Simulation summary

1. B2 MgAg (space group Pm-3m): revPBE unit cell volume 38.29 Å³, number of formula units Z 1, volume per atom 19.15 Å³
2. YRuSn3 (space group I4mm): r²SCAN conventional cell volume 242.8 Å³, number of atoms in the cell 10, volume per atom 24.28 Å³
3. TaNb3Te8 (space group P2/m): vdW-DF3-opt2 cell volume V (12 atoms) 317.4 Å³
4. monoclinic V$_4$CN$_3$ (space group P2/m): BEEF-vdW cell volume 69.85 Å³, number of formula units Z 1, volume per atom 8.732 Å³
5. orthorhombic WMoGe$_2$Si$_2$ (space group Amm2): MACE-MPA-0 (machine-learned potential) unit cell volume 172.9 Å³, number of formula units Z 2
6. tetragonal Fe$_2$Co$_2$Ni (space group I4/mmm): r²SCAN volume of the unit cell (10 atoms) 113.6 Å³
7. Y2AgHgGa4Al2 (space group C222): r2SCAN+D3(BJ)-ATM cell volume V (Z = 2) 382.7 Å³
8. tetragonal Ta$_8$W (space group I4/mmm): r²SCAN unit cell volume 320.0 Å³, number of formula units Z 2
9. monoclinic K$_2$CaZrS$_4$ (space group P2/m): PET-MAD-S 1.6 (machine-learned potential) conventional cell volume 198.5 Å³, number of atoms in the cell 8
10. rock-salt caesium fluoride (space group Fm-3m): PBE+D3 unit-cell volume (Z = 4) 219.5 Å³
11. La2NiO5 (space group P21/c): r²SCAN unit cell volume 395.8 Å³, number of formula units Z 4
12. AuGa2 (space group Fm-3m): PET-MAD-S 1.6 (machine-learned potential) unit cell volume 226.1 Å³, number of atoms in the cell 12